Simulation summary

Compound  Symmetry  System  Functional  Remark  Sommerfeld constant [mJ/(mol K²)]
V-Rh compound VRh  Cmmm  -  PBEsol+DMFT  -  5.952
cobalt silicide (Co<sub>3</sub>Si)  I4/mmm  -  PBEsol+DMFT  -  35.660
iron yttrium oxide (Fe<sub>2</sub>YO)  Imma  -0.5% uniaxial strain parallel to [010]  PBEsol+DMFT  doubtful: the result may have an error that comes from the set-up or the analysis  26.316
infinite-layer SrCuO<sub>2</sub>  P4/mmm  -  PBEsol+DMFT  -  2.828